First-principles data

Within r²SCAN, Ca₂Pd₄ZnSb₃ (P4̄m2, #115) is found to have a ΔE_f of -0.8 eV atom⁻¹.
Within r²SCAN, the Mössbauer signal from 193Ir nuclei in Ca₂IrZn₃Ga₄ (P4̄m2, #115) is found to have an Ir Mössbauer isomer shift with respect to iridium metal of 0.28 mm/s.
Within HSE, the Lu₂Te₃ (0 0 1) surface (Fddd, #70) (18.9 Å thick) is found to have a mean nearest-neighbour distance of 2.976 Å, a vertical distance between the film's topmost and bottommost nuclei of 17.30 Å and a shortest interatomic distance of 2.894 Å.
Ba₈Al₁₀O₅(BO₃)₁₂ (P1̄, #2) was studied in r²SCAN, where its Pugh ratio (K/G) equals 1.98, its v_l equals 5.65 km s⁻¹, its S-wave velocity V_S equals 3.11 km s⁻¹, its average speed of sound equals 3.46 km s⁻¹, its θ_Debye equals 437 K and its minimum lattice thermal conductivity κ_min equals 1.2 W/m·K.
Ba₆Sn₂NS (Fm3̄m, #225) was studied in r2SCAN+rVV10, where its partial DOS of Ba 5d states at E_F per eV and Ba atom equals 0.43, its partial DOS of Sn 5s states at E_F per eV and Sn atom equals 0.007, its partial DOS of Sn 5p states at E_F per eV and Sn atom equals 2.42, its partial DOS of N 2p states at E_F per eV and N atom equals 0.012 and its partial DOS of S 3p states at E_F per eV and S atom equals 0.010.
Sr2Mg5As3N2 (I4/mmm) was studied in r²SCAN, where its partial DOS of Sr 4d states at E_F per eV and Sr atom equals 0.14, its partial DOS of As 4s states at E_F per eV and As atom equals 0.002, its partial DOS of As 4p states at E_F per eV and As atom equals 0.87 and its partial DOS of N 2p states at E_F per eV and N atom equals 0.53.
Within r²SCAN, La₄RhPtAu₂ (P2/m, #10) is found to have a theoretical E_g (with SOC) of 0.00 eV.
AgAuTe₂ (P4/mmm, #123) was studied in r²SCAN, where its resistivity–mean free path product along the worst axis equals 9.35 ×10⁻¹⁶ Ω m².
Within r2SCAN+rVV10, Ca₃BiN (P6₃/mmc, #194) (at T = 300 K) is found to have a median speed of the phonons responsible for heat conduction along the hardest heat-flow direction of 1.9 km s⁻¹ and a median τ_ph (heat carriers, lowest-κ direction) of 16 ps.
AgAlGeTe₄ (I4̄, #82) was studied in HSE, where its theoretical minimum direct band gap equals 1.76 eV.
Within r²SCAN, TaNbMn₂ (P4/mmm, #123) is found to have an avg. Bader vol. (Ta) of 14.6 Å³, an avg. Bader vol. (Nb) of 14.1 Å³ and an avg. Bader vol. (Mn) of 14.0 Å³.
Sr₉Tl₄H (I4/m, #87) was studied in r²SCAN, where its zz component of the Tl electric-field-gradient tensor in its principal axis system equals -20.4 ×10²¹ V/m², its asymmetry parameter of the electric field gradient at Tl equals 1 and its zz component of the H electric-field-gradient tensor in its principal axis system equals 0.01 ×10²¹ V/m².
N-type conduction in WMoS₄ (P6̄m2, #187) was studied in HSE06 + SOC, where its (S²σ/τ)_max at T = 300 K equals 15 ×10¹⁰ W/(m K² s), its (S²σ/τ)_max at T = 600 K equals 44 ×10¹⁰ W/(m K² s) and its (S²σ/τ)_max at T = 900 K equals 71 ×10¹⁰ W/(m K² s).
Within GGA-PBEsol, RbTlGeCl₅Br (Imm2, #44) is found to have a lowest optical-branch frequency at the BZ center (negative for an imaginary mode) of 17.47 1/cm, a one-third of the trace of the high-frequency dielectric tensor of 3.773 and a directionally averaged long-wavelength refractive index of 1.942.
Ca₂RhHfO₆ (P2₁/c, #14) was studied in HSE, where its theoretical bandgap equals 1.4 eV.
Within r²SCAN, CaNiPdSi₂ (I4̄m2, #119) is found to have a lowest optical-branch frequency at the BZ center (negative for an imaginary mode) of 137.1 1/cm.